DFT results

Formula	Space group	Functional	V_zz(Ca) [×10²¹ V/m²]	Asymmetry parameter of the electric field gradient at Ca	Magnitude of C_Q(Ca) [MHz]	Highest zero-field quadrupole resonance frequency of the Ca nuclei [MHz]	V_zz(Pb) [×10²¹ V/m²]	Asymmetry parameter of the electric field gradient at Pb
Rb3CaPb2F9	P-3m1	DFT (r2SCAN)	-0.042	0.00	0.041	0.009	0.069	0.00